{"formula": "paracostibite (CoSbS)", "case": "temperature: 900, bands: hse06, carriers: electrons, doping: 19", "xc": "strained cells' stresses (r²SCAN)", "longitudinal elastic stiffness given to AMSET [GPa]": 243}
{"formula": "half-Heusler TaCoSn", "case": "temperature: 300, bands: hse06, carriers: holes, doping: 19", "xc": "strained cells' stresses (r²SCAN)", "longitudinal elastic stiffness given to AMSET [GPa]": 307}
{"formula": "kesterite Cu2ZnGeS4", "case": "temperature: 300, bands: hse06, carriers: electrons, doping: 19", "xc": "strained cells' stresses (r²SCAN)", "longitudinal elastic stiffness given to AMSET [GPa]": 133}